Computed values

| Crystal | Symmetry | Theory | Fermi-level DOS including spin-orbit effects [per eV per atom] |
|---|---|---|---|
| orthorhombic AuNiF | Pmn21, orthorhombic | DFT-r2SCAN | 0.27 |
| Pd2Cu4Au5 | P-1 | DFT-r2SCAN | 0.29 |